DFT results

Li6Zr6HCl18 [P1] by DFT-r2SCAN -> Zr 4d electron count per atom (filled states) 2.8, occupied Zr 4d band center relative to the valence band maximum -2.35 eV, H 1s electron count per atom (filled states) 1.0, occupied H 1s band center relative to the valence band maximum -5.52 eV, Cl 3p electron count per atom (filled states) 5.5, occupied Cl 3p band center relative to the valence band maximum -4.57 eV
SrMgSn2Cl8 [P2/m] by r2SCAN+rVV10 -> Sn 5s electron count per atom (filled states) 2.0, occupied Sn 5s band center relative to the valence band maximum -4.58 eV, Sn 5p electron count per atom (filled states) 1.3, Cl 3p electron count per atom (filled states) 5.6, occupied Cl 3p band center relative to the valence band maximum -2.71 eV